r2SCAN meta-GGA predicts that Fe9 Hf1 Mg2 [No. 166] has a Hf 5d electron count per atom (filled states) of 3.1, a band center ε_5d − EF of occupied Hf states of -2.48 eV, a Fe 3d electron count per atom (filled states) of 6.8 and a band center ε_3d − EF of occupied Fe states of -2.43 eV.
r²SCAN+U gives Cr1 O8 Rb1 S2 [No. 147] (at a temperature of 600 K) a c-axis phonon thermal conductivity kph of 0.68 W/(m K).
r2SCAN meta-GGA gives Ca4 Mg1 Zn2 [No. 166] a mean net atomic charge of Ca from Bader analysis of 1.20 e, a mean net atomic charge of Mg from Bader analysis of -0.37 e and a mean net atomic charge of Zn from Bader analysis of -2.21 e.
r2SCAN meta-GGA gives Ba1 Ge2 Li1 Pd2 [No. 164] a Ba 5d PDOS at EF (states/eV/Ba atom) of 0.64, a Pd 4d PDOS at EF (states/eV/Pd atom) of 0.24, a Ge 4s PDOS at EF (states/eV/Ge atom) of 0.037 and a Ge 4p PDOS at EF (states/eV/Ge atom) of 0.56.
r2SCAN meta-GGA predicts that TiIr4Zn2Ga [P4/mmm] has a real permittivity ε′ at 633 nm of 11 and an Im(ε) at 633 nm of 17.
r2SCAN meta-GGA predicts that Ce1 Pt1 Sb1 [No. 216] (remark: the magnetic order is undecided) has a total magnetic moment per atom of 0.00 μB/atom.
r2SCAN meta-GGA predicts that F substituting for O (site 7 of 7) in La2Zr2GeO9 [C2/m] (1 in 18) has a substitution energy E_sub of 1.08 eV.
r2SCAN meta-GGA predicts that Ca1 Pt1 Zn11 [No. 12] has a shear modulus G of 36.5 GPa, a Young modulus of 96.7 GPa, a Poisson's ratio (μ) of 0.33, a mass per unit volume of 7.88 g/cm^3 and an incompressibility K of 92.1 GPa.
DFT (PBEsol) gives Ga1 Ni3 [No. 139] an elastic tensor component C13 of 194.8 GPa, an elastic tensor component C33 of 237.7 GPa, an elastic tensor component C44 of 128.1 GPa, a ν (Hill average) of 0.345, a longitudinal acoustic velocity (polycrystalline average) of 5.720 km s⁻¹ and a transverse wave speed cT in a polycrystalline solid of 2.783 km s⁻¹.
r²SCAN with spin–orbit coupling gives Co1 Nb1 Ti3 [No. 12] a spin magnetization of 0.08 T.
r2SCAN meta-GGA gives LaTmO3 [Pnma] a bulk modulus of 156 GPa.
r2SCAN meta-GGA gives BaPdV2O8 [P-3] an O 2p electron count per atom (filled states) of 4.8 and a VBM-referenced center of mass of the occupied O 2p partial DOS of -2.22 eV.
r2SCAN meta-GGA gives In1 La2 Na1 S5 [No. 36] an In NQCC (absolute value) of 180 MHz and a maximum indium nuclear quadrupole resonance (NQR) frequency of 29.7 MHz.
r2SCAN meta-GGA predicts that the (110) surface plane of Cr1 Mn1 V2 [No. 225] (4.0 Å slab) has a workfunction of 4.65 eV.
rVV10 predicts that Ag3 Cu1 Ti4 Zr4 [No. 107] has a heat of formation of -0.06 eV atom⁻¹.
r2SCAN meta-GGA predicts that La2 Mg1 O6 Pd1 [No. 148] has an electron DOS effective mass of 3.7 m_0, an electron effective density of states (Nc) at 300 K of 1.8e+20 cm^-3, an energy distance from the lowest conduction band to the next of 0.54 eV, a hole eff. mass of 2.9 m_0, a mh* (DOS) of 6.5 m_0 and an effective DOS Nv (T = 300 K) of 4.1e+20 cm^-3.
r2SCAN meta-GGA predicts that Au1 Cu6 Pd3 [No. 11] has an ωp of 5.78 eV, a root-mean-square Fermi velocity of 7.56 ×10⁵ m/s, a ρ·λ of 11.9 ×10⁻¹⁶ Ω m², a plasma frequency along the direction where it is lowest of 5.54 eV, a largest principal value of ωp of 6.17 eV and an electrical resistivity times electron mean free path (ρ·λ) for transport along the best axis of 11.0 ×10⁻¹⁶ Ω m².
r2SCAN meta-GGA predicts that Ag1 Pd1 Zn4 [No. 65] has an absorptive part of the interband relative permittivity at 3 eV of 10 and an absorptive part of the interband relative permittivity at 5 eV of 4.8.
r²SCAN+rVV10 predicts that ordered Rb₀.₅K₀.₅ZnCl₃ [No. 15] has an electric field gradient Vzz at Rb of 4.29 ×10²¹ V/m², a Rb quadrupolar asymmetry parameter ηQ of 0.71, a Rb NQCC (absolute value) of 13.8 MHz, a maximum rubidium nuclear quadrupole resonance (NQR) frequency of 7.48 MHz, an electric field gradient Vzz at K of -0.93 ×10²¹ V/m² and a K quadrupolar asymmetry parameter ηQ of 0.93.
r2SCAN meta-GGA gives Au1 Pt2 Ru1 [No. 166] a bulk modulus of 240 GPa.
r2SCAN meta-GGA gives Rb2Ba(CO3)2 [R-3m] a total magnetic moment per atom of 0.00 μB/atom.
r2SCAN meta-GGA predicts that Rb3LiPb4 [Cmcm] has a VB1–VB2 splitting of 0.20 eV.
r2SCAN meta-GGA gives Lu8Te [P-62m] a bulk modulus of 52 GPa.
r2SCAN meta-GGA gives Ag2 Mg2 Sn2 Y1 [No. 166] a volume-normalised absorption cross-section of a small spherical particle in water over 400–700 nm of 10 μm²/μm³ and a volume-normalised absorption cross-section of a small spherical particle in water over 700–1350 nm of 5.0 μm²/μm³.